## PuTl$_6$Br$_8$ in P-31m, No. 162
r2SCAN+U results
per-atom electron population of the occupied Tl(6s) states: 1.9
VBM-referenced center of mass of the occupied Tl 6s partial DOS: -6.52 eV
per-atom electron population of the occupied Tl(6p) states: 0.8
per-atom electron population of the occupied Pu(6d) states: 1.5
per-atom electron population of the occupied Pu(5f) states: 5.9
VBM-referenced center of mass of the occupied Pu 5f partial DOS: -0.40 eV

## CuCaGe in P-6m2, No. 187
r²SCAN results
density of states at the Fermi energy: 0.36 per eV per atom